Computed values

r2SCAN run on Ca5Ge2P (space group I4/mcm) finished: electric field gradient Vzz at Ge = 12.9 ×10²¹ V/m², ηQ(Ge) = 0.33, magnitude of CQ(Ge) = 61.0 MHz, highest NQR transition frequency for Ge = 10.1 MHz, electric field gradient Vzz at P = 0.55 ×10²¹ V/m², ηQ(P) = 0.00